| Compound | Space group | Method | Remark | Result |
|---|---|---|---|---|
| YZnAl | P63/mmc | r2SCAN | - | total magnetic moment 0.00 μB per formula unit |
| Y₂SiS | Cmcm | r2SCAN | - | total spin moment 0.00 μB per formula unit |
| lithium barium niobium nitride Li₃Ba₂NbN₄ | C2/c | r2SCANh | - | total spin moment 0.00 μB per formula unit |
| strontium niobium oxide Sr₅Nb₄O₁₅ | P-3c1 | HSE06 | - | net magnetic moment 0.00 μB/formula unit |
| strontium bismuth oxide SrBi₂O₆ | P-31m | PBE | - | magnetic moment 0.00 μB per formula unit |
| LiNiP2 | P21/c | PBE | - | total spin moment per formula unit 0.00 μB |
| Hf-Mn compound HfMn | P-6m2 | LDA | - | total spin moment 0.00 μB per formula unit |
| Ti₅BAs₃ | P6₃/mcm | r2SCAN | - | magnetic moment 0.00 μB per formula unit |
| La-Ni-Zn compound LaNi₄Zn | P-6m2 | r2SCAN | - | net moment m per formula unit 0.00 μB |
| SrGdF5 | P4/mmm | DSH | another spin order may be lower | net moment per formula unit 7.0 μB |
| PrOs2B2 | Fddd | r2SCAN | 4f moments left out | total spin moment per formula unit 0.00 μB |
| Cs3TlCo2F8 | P-3m1 | r2SCAN+U | - | total spin moment per formula unit 0.00 μB |